DFT results

Task: estimate the r2SCAN result for CaTaNbIr2 (I-4m2).
Answer: conventional cell volume 205.8 Å³, number of atoms in the cell 10 and volume per atom 20.58 Å³

Q: What does r2SCAN give for Mg2NbO2F3 (Pnma)?
A: The conventional cell volume is 354.9 Å³ and the number of atoms in the cell is 32.